Computed values

cubic LaPb3(100) on a monoclinic Zn3Mo2O9(10-2) substrate by r2SCAN+rVV10 -> closest atomic contact across the interface 2.29 Å, interface dipole -1.01 eV
cubic ScAl3(110) on a tetragonal Ga2AsP(100) [zincblende (110)] substrate by r2SCAN+rVV10 -> closest atomic contact across the interface 2.53 Å, interface dipole -1.48 eV
Fm-3m Pt(110) on C2/m Ga2O3(100) by r2SCAN+rVV10 -> closest atomic contact across the interface 2.27 Å, interface dipole 0.738 eV
tetragonal NbIr(110) on a cubic CdSe(100) substrate by r2SCAN+rVV10 -> closest atomic contact across the interface 2.54 Å, interface dipole -0.889 eV
hexagonal TaB2(10-12) on an orthorhombic YBO3(100) substrate by r2SCAN+rVV10 -> closest atomic contact across the interface 2.12 Å, interface dipole 2.04 eV
orthorhombic YGe3(010) on an orthorhombic Ca3Ti2O7(100) substrate by r2SCAN+rVV10 -> closest atomic contact across the interface 2.17 Å, interface dipole 1.50 eV
orthorhombic Co2Si(100) on a rhombohedral InSe(0001) substrate, fit 2 by r2SCAN+rVV10 -> closest atomic contact across the interface 2.27 Å, interface dipole -0.645 eV
cubic NdMg2(100) on a cubic PbSe(100) substrate by r2SCAN+rVV10 -> closest atomic contact across the interface 2.65 Å
cubic RhSi(110) on a cubic LiBr(110) substrate by r2SCAN+rVV10 -> closest atomic contact across the interface 2.86 Å, interface dipole 0.51 eV
cubic Mo3Al2C(110) on a cubic AgCl(110) substrate by r2SCAN+rVV10 -> closest atomic contact across the interface 2.29 Å, interface dipole -1.56 eV
cubic Mo3Ga(100) on an orthorhombic Ca3VN3(100) substrate by r2SCAN+rVV10 -> closest atomic contact across the interface 1.99 Å, interface dipole 2.14 eV
rhombohedral Ni3S2(01-12) on a tetragonal Ga2AsP(100) [zincblende (110)] substrate by r2SCAN+rVV10 -> closest atomic contact across the interface 2.25 Å, interface dipole -0.49 eV